r²SCAN run on InAl2N3 (No. 9) finished: K0 = 184 GPa
r²SCAN+U+rVV10 run on TlNiCoCl6 (No. 149) finished: on-site magnetic moment m_Ni = 1.67 μ_B, on-site magnetic moment m_Cl = 0.04 μ_B
HSE06 run on FeI2 (No. 12) finished: electronic contribution to the dielectric constant = 4.88, index of refraction = 2.21, optical birefringence = 0.288, electronic zero-frequency reflectivity R(0) = 0.142, αe = 13.1 Å³ per formula unit
r²SCAN run on Bi2In4S9 (No. 165) finished: directionally averaged linear thermal expansion coefficient αL at 1000 K = 10.9 ppm/K, directionally averaged linear thermal expansion coefficient αL at 1300 K = 10.9 ppm/K
r²SCAN run on ordered GaAs0.25Sb0.75 (No. 25) finished: lowest zone-centre optic mode frequency (negative when imaginary) = 56.14 cm⁻¹
r²SCAN run on B2 YbTl finished: unscreened Drude ħω_p = 5.09 eV, lowest plasmon energy = 11.10 eV, −ε1/ε2 at 633 nm = 0.42, solar absorptance of an opaque sample = 33 %, daylight transmission at 10 nm thickness = 25 %, average imaginary part of the interband relative permittivity (800–2500 nm) = 42
r²SCAN+rVV10 run on RhPS4 (No. 2) finished: stiffness matrix element C11 = 148 GPa, stiffness matrix element C12 = 9.2 GPa, stiffness matrix element C13 = 8.5 GPa, stiffness matrix element C22 = 26.4 GPa, stiffness matrix element C23 = 9.6 GPa, stiffness matrix element C33 = 26.2 GPa
r²SCAN run on InSb(P2O7)2 (No. 33) finished: EFG Vzz (In) = -4.15 ×10²¹ V/m², indium electric field gradient (EFG) asymmetry parameter = 0.77, magnitude of CQ(In) = 77.4 MHz, maximum indium nuclear quadrupole resonance (NQR) frequency = 12.3 MHz, EFG Vzz (Sb) = 3.47 ×10²¹ V/m², antimony electric field gradient (EFG) asymmetry parameter = 0.29